tetragonal Ni2Au4Ti2B (I4/mmm) by DFT (PBEsol) -> conventional cell volume (Z = 2) 259.4 Å³
Y2GeS5 (P21/c) by DFT (r2SCAN) -> unit-cell volume 688.3 Å³, number of formula units Z 4
orthorhombic In2TeS (Fmmm) by DFT (PBE) -> unit cell volume 995.9 Å³, number of formula units Z 8
HfRuGe (P-6m2) by optB88-vdW -> cell volume 50.88 Å³, number of formula units Z 1, volume per atom 16.96 Å³